DFT results

halite (NaCl) by PET-OMat-S (machine-learned potential) → unit cell volume 184.7 Å³, number of atoms in the cell 8
SnAgPd₂ (space group No. 225) by PBEsol → unit cell volume 261.2 Å³, number of formula units Z 4
9R Li by MEAM (force field) → unit cell volume (hexagonal axes, 9 atoms) 191.3 Å³
Sn₃Ni₁₂Sb (space group No. 25) by PBEsol → unit cell volume (Z = 1) 198.7 Å³, volume per atom 12.42 Å³
Mo4InSe8 (space group F-43m) by PET-OMat-S (machine-learned potential) → unit cell volume (52 atoms) 1131 Å³
Zn₃SiO₅ (space group No. 129) by SevenNet-l3i5 (machine-learned potential) → unit cell volume (18 atoms) 197.3 Å³
VW₄N₅ (space group No. 87) by PBEsol → unit cell volume 198.3 Å³, number of formula units Z 2
Y5Ir2O12 (space group C2/m) by r2SCAN+rVV10 → unit cell volume 498.9 Å³, number of atoms in the cell 38